DFT results

r2SCAN predicts that Mg₂MnTi₂S₆ (C2/m, #12) has a V_zz(Mg) of -0.12 ×10²¹ V/m², an EFG asymmetry (Mg) of 0.45, an abs(C_Q) for Mg of 0.578 MHz, a highest NQR transition frequency for Mg of 0.167 MHz, a V_zz(Mn) of -2.06 ×10²¹ V/m² and an EFG asymmetry (Mn) of 0.21.

r2SCAN+U predicts that ZnCrP2O7 (P21/c) has an average Bader charge of Zn of 1.45 e, an average Bader charge of Cr of 1.57 e, an average Bader charge of P of 3.89 e and an average Bader charge of O of -1.54 e.

r2SCAN with HSE06 band edges gives a Zn vacancy in ordered Cd₀.₂Zn₀.₈Se₀.₈S₀.₂ (Imm2, #44) (site 4d at 0 0.2 0.02) (remark: further charges may be stable) a number of unpaired electrons (q = +2) of 0.00, a number of unpaired electrons (q = -1) of 1 and a number of unpaired electrons (q = -2) of 0.00.

HSE06 predicts that Ti2Te3 (P-31c) has a computed energy band gap of 0.0 eV.

r2SCAN predicts that Au2Zn2Al (Pmmn) has a dip position in the reflection spectrum of 400 nm and a reflectance at the local minimum of the reflection spectrum of 53 %.

r2SCAN predicts that CrCo4Ga3 (P4/mmm) has a V_zz(Cr) of -1.78 ×10²¹ V/m², an EFG asymmetry (Cr) of 0.00, an abs(C_Q) for Cr of 6.44 MHz and a highest NQR transition frequency for Cr of 3.22 MHz.

r2SCAN gives Nb2VAlB8 (P6/mmm) a V_zz(Nb) of 4.38 ×10²¹ V/m², an EFG asymmetry (Nb) of 0.00, an abs(C_Q) for Nb of 33.9 MHz, a highest NQR transition frequency for Nb of 5.65 MHz, a V_zz(V) of 1.92 ×10²¹ V/m² and an EFG asymmetry (V) of 0.00.

r2SCAN gives BaRu₂Ge₂ (001) (Fddd, #70) (outermost layer a half layer of Ru, subsurface BaGe₂) a surface energy of 1.7 J m⁻².

r2SCAN gives the Ge–N complex (Ge_La–N_O) in hexagonal lanthanum oxide (remark: Ge_La–N_O(+5) may not be converged; N_O(+4) may not be converged) a binding energy E_b (Ge_La• + N_O•••• -> (Ge_La-N_O)•••••, isolated defects minus complex) of 0.52 eV.

r2SCAN predicts that Mg₃Pt (0001) (P6₃/mmc, #194) (outermost layer Mg, subsurface MgPt) has a surface energy of 0.9 J m⁻².

PBEsol predicts that GaSeTe (P1, #1) has a polycrystalline transverse sound velocity of 1.872 km/s and a Debye characteristic temperature from elastic data of 208.1 K.

r2SCAN+rVV10 gives the (010) surface of KOH·4H2O (P21/c) (ending in H over H and O) a computed electronic band gap of the surface of 5.24 eV.

r2SCAN+rVV10 predicts that Y₈GeAs₃Te₃ (R3̄m, #166) has a plasma energy ħω_p of 2.84 eV, a v_F,rms of 4.64 ×10⁵ m/s, a λ × ρ_0 of 30.4 ×10⁻¹⁶ Ω m², a smallest intraband plasma frequency of 2.31 eV, a maximum plasma frequency of 3.07 eV and a resistivity–mean free path product along the best axis of 26.7 ×10⁻¹⁶ Ω m².

r2SCAN predicts that YPd₇Ge₂ (I4/mmm, #139) has a shear modulus of 47.0 GPa, a modulus of elasticity in tension of 127 GPa, a Poisson ratio (ν) of 0.36, a crystallographic density D_x of 9.73 g/cm³, a hydrostatic bulk modulus of 147 GPa and a universal anisotropy index A^U of 0.40.

r2SCAN's bands fitted to HSE06's (with spin-orbit coupling) predicts that ilmenite NaBiO3 (R-3) has a HSE06 band gap of the underlying bands, including spin–orbit coupling of 2.66 eV.

r2SCAN predicts that Y₃Zr₂Zn₃ (Immm, #71) has a second-order elastic constant C11 of 111 GPa, a second-order elastic constant C12 of 49.5 GPa, a second-order elastic constant C13 of 52.9 GPa, a second-order elastic constant C22 of 143 GPa, a second-order elastic constant C23 of 25.3 GPa and a second-order elastic constant C33 of 144 GPa.

PBEsol predicts that Mo₂GaC MAX phase (+6.75% shear strain between [1-100] and [11-20]) has a density of states N(E) averaged over approximately E_F ± 0.2 eV of 0.588 states/eV per atom, an E(ε) − E(0) of 19.88 meV/atom and a τ_shear of 7.120 GPa.

r2SCAN gives triiron aluminide (Fe₃Al) (P4/mmm, #123) a density of electronic states at ε_F of 0.46 per eV per atom.

r2SCAN+rVV10 with HSE06 band edges predicts that tetragonal W₅Si₃(110) on a trigonal HfSe₂(0001) substrate (remark: this method failed a lab check: a barrier's change between two metals on one substrate) has a φ_Bn of 0.174 eV and a φ_Bp of 0.825 eV.

r2SCAN predicts that CaAuAl₃ (I4mm, #107) has a dip position in the reflection spectrum of 420 nm and a reflectance at the local minimum of the reflection spectrum of 56 %.

r2SCAN+rVV10 predicts that Fe(110) on CaO(001) (rock salt structure) has an interface spacing of 2.45 Å.

r2SCAN gives Ca₃Ni₄Sn₂ (C2/m, #12) a Fermi-level DOS projected onto Ca 3d orbitals (per eV per Ca atom) of 0.24, a Fermi-level DOS projected onto Ni 3d orbitals (per eV per Ni atom) of 0.66, a Fermi-level DOS projected onto Sn 5s orbitals (per eV per Sn atom) of 0.031 and a Fermi-level DOS projected onto Sn 5p orbitals (per eV per Sn atom) of 0.55.

r2SCAN gives BaCa2LaRu (P4/mmm) a second-order elastic constant C11 of 46.7 GPa, a second-order elastic constant C12 of 9.9 GPa, a second-order elastic constant C13 of 20.3 GPa, a second-order elastic constant C33 of 79.1 GPa, a second-order elastic constant C44 of 18.9 GPa and a second-order elastic constant C66 of 8.0 GPa.

r2SCAN+rVV10 gives Y4CuTe3 (Cmmm) a second-order elastic constant C44 of 15.5 GPa, a second-order elastic constant C55 of 58.5 GPa and a second-order elastic constant C66 of 20.4 GPa.